PbZnTi2O6 (C2/c)
functional: HSE06
theoretical band gap: 4.0 eV

BaLa2ZnS5 (I4/mcm)
functional: GW (G0W0@r2SCAN)
theoretical band gap: 2.7 eV

GaPOS3 (P1), uniaxially strained by +1.2% along [001]
functional: GW (G0W0@HSE06)
theoretical band gap: 5.2 eV

BaPt2Ga5 (Immm)
functional: r²SCAN
theoretical band gap: 0.0 eV